Computed values

LaIn15Te8Se16 (Cm) by HSEsol → conventional cell volume (Z = 2) 2789 Å³, volume per atom 34.86 Å³
LaFeCoAs₂ (I4̄m2, #119) by DFT-r2SCAN → conventional cell volume (Z = 2) 183.1 Å³